DFT results

| crystal | symmetry | theory | result |
|---|---|---|---|
| In2GaP2As | P3m1, trigonal | SevenNet-0 (machine-learned potential) | cell volume V 153.5 Å³; number of atoms in the cell 6 |
| CaAuHg3 | I4mm | r2SCAN+D3(BJ)-ATM | cell volume V 243.8 Å³; number of formula units Z 2 |